Simulation summary

At the r2SCAN meta-GGA level, ZrPdGa2 (Pnma) shows an intensity reflection coefficient at 450 nm of 51 %, an intensity reflection coefficient at 550 nm of 56 %, an intensity reflection coefficient at 633 nm of 57 % and an intensity reflection coefficient at 650 nm of 57 %.

At the r2SCAN meta-GGA level, Pt2AuZn6 (C2/m) shows an intensity reflection coefficient at 450 nm of 58 %, an intensity reflection coefficient at 550 nm of 63 %, an intensity reflection coefficient at 633 nm of 65 % and an intensity reflection coefficient at 650 nm of 65 %.

According to r2SCAN meta-GGA, VCoRuZn (F-43m) has an intensity reflection coefficient at 450 nm of 69 %, an intensity reflection coefficient at 550 nm of 65 %, an intensity reflection coefficient at 633 nm of 64 % and an intensity reflection coefficient at 650 nm of 64 %.

At the r2SCAN meta-GGA level, ErCo2Si2 (I4/mmm) shows an intensity reflection coefficient at 450 nm of 41 %, an intensity reflection coefficient at 550 nm of 43 %, an intensity reflection coefficient at 633 nm of 50 % and an intensity reflection coefficient at 650 nm of 51 %.

According to r2SCAN meta-GGA, ScHfGa4 (Immm) has an intensity reflection coefficient at 450 nm of 55 %, an intensity reflection coefficient at 550 nm of 51 %, an intensity reflection coefficient at 633 nm of 53 % and an intensity reflection coefficient at 650 nm of 53 %.

According to r2SCAN meta-GGA, PtSbS (P213) has an intensity reflection coefficient at 450 nm of 41 %, an intensity reflection coefficient at 550 nm of 40 %, an intensity reflection coefficient at 633 nm of 33 % and an intensity reflection coefficient at 650 nm of 33 %.

According to r2SCAN meta-GGA, YRh4Zn8 (I4/mmm) has an intensity reflection coefficient at 450 nm of 48 %, an intensity reflection coefficient at 550 nm of 47 %, an intensity reflection coefficient at 633 nm of 51 % and an intensity reflection coefficient at 650 nm of 53 %.

According to r2SCAN meta-GGA, TiCoGa5 (P4/mmm) has an intensity reflection coefficient at 450 nm of 50 %, an intensity reflection coefficient at 550 nm of 49 %, an intensity reflection coefficient at 633 nm of 49 % and an intensity reflection coefficient at 650 nm of 50 %.

At the r2SCAN meta-GGA level, Li6Ag5Zn (C2/m) shows an intensity reflection coefficient at 450 nm of 82 %, an intensity reflection coefficient at 550 nm of 83 %, an intensity reflection coefficient at 633 nm of 86 % and an intensity reflection coefficient at 650 nm of 87 %.

At the r2SCAN meta-GGA level, Sr3LaB24 (Cmmm) shows an intensity reflection coefficient at 450 nm of 30 %, an intensity reflection coefficient at 550 nm of 27 %, an intensity reflection coefficient at 633 nm of 22 % and an intensity reflection coefficient at 650 nm of 21 %.

At the r2SCAN meta-GGA level, Hf3Pd4In (P4/mmm) shows an intensity reflection coefficient at 450 nm of 34 %, an intensity reflection coefficient at 550 nm of 39 %, an intensity reflection coefficient at 633 nm of 49 % and an intensity reflection coefficient at 650 nm of 52 %.

According to r2SCAN meta-GGA, Sr2Zn12Al5 (R-3m) has an intensity reflection coefficient at 450 nm of 75 %, an intensity reflection coefficient at 550 nm of 75 %, an intensity reflection coefficient at 633 nm of 74 % and an intensity reflection coefficient at 650 nm of 73 %.

According to r2SCAN meta-GGA, delta-zirconium dihydride has an intensity reflection coefficient at 450 nm of 47 %, an intensity reflection coefficient at 550 nm of 51 %, an intensity reflection coefficient at 633 nm of 54 % and an intensity reflection coefficient at 650 nm of 55 %.

According to r2SCAN meta-GGA, IrSi2 (Fm-3m) has an intensity reflection coefficient at 450 nm of 29 %, an intensity reflection coefficient at 550 nm of 58 %, an intensity reflection coefficient at 633 nm of 72 % and an intensity reflection coefficient at 650 nm of 73 %.

At the r2SCAN meta-GGA level, La2PdCu3As4 (P-4m2) shows an intensity reflection coefficient at 450 nm of 51 %, an intensity reflection coefficient at 550 nm of 51 %, an intensity reflection coefficient at 633 nm of 52 % and an intensity reflection coefficient at 650 nm of 52 %.

According to r2SCAN meta-GGA, Pd9Au2Zn (P4/mmm) has an intensity reflection coefficient at 450 nm of 60 %, an intensity reflection coefficient at 550 nm of 64 %, an intensity reflection coefficient at 633 nm of 67 % and an intensity reflection coefficient at 650 nm of 68 %.

At the r2SCAN meta-GGA level, BaNi2N4 (Cmmm) shows an intensity reflection coefficient at 450 nm of 31 %, an intensity reflection coefficient at 550 nm of 40 %, an intensity reflection coefficient at 633 nm of 39 % and an intensity reflection coefficient at 650 nm of 38 %.

At the r2SCAN meta-GGA level, RuIrGa2 (P4/mmm) shows an intensity reflection coefficient at 450 nm of 43 %, an intensity reflection coefficient at 550 nm of 39 %, an intensity reflection coefficient at 633 nm of 39 % and an intensity reflection coefficient at 650 nm of 39 %.

According to r2SCAN meta-GGA, La8PdIn2 (Immm) has an intensity reflection coefficient at 450 nm of 60 %, an intensity reflection coefficient at 550 nm of 61 %, an intensity reflection coefficient at 633 nm of 62 % and an intensity reflection coefficient at 650 nm of 63 %.

According to r2SCAN meta-GGA, ZrInSn2 (P4/mmm) has an intensity reflection coefficient at 450 nm of 57 %, an intensity reflection coefficient at 550 nm of 65 %, an intensity reflection coefficient at 633 nm of 68 % and an intensity reflection coefficient at 650 nm of 68 %.

According to r2SCAN+rVV10, HgCdTeS (R3m) has an intensity reflection coefficient at 450 nm of 32 %, an intensity reflection coefficient at 550 nm of 31 %, an intensity reflection coefficient at 633 nm of 29 % and an intensity reflection coefficient at 650 nm of 29 %.

According to r2SCAN meta-GGA, Sr3Mg8Zn3 (Immm) has an intensity reflection coefficient at 450 nm of 68 %, an intensity reflection coefficient at 550 nm of 74 %, an intensity reflection coefficient at 633 nm of 74 % and an intensity reflection coefficient at 650 nm of 74 %.

According to r2SCAN meta-GGA, ScZr2GaC (P4/mmm) has an intensity reflection coefficient at 450 nm of 58 %, an intensity reflection coefficient at 550 nm of 54 %, an intensity reflection coefficient at 633 nm of 48 % and an intensity reflection coefficient at 650 nm of 47 %.

According to r2SCAN meta-GGA, TiRh5As (P4/mmm) has an intensity reflection coefficient at 450 nm of 65 %, an intensity reflection coefficient at 550 nm of 58 %, an intensity reflection coefficient at 633 nm of 53 % and an intensity reflection coefficient at 650 nm of 53 %.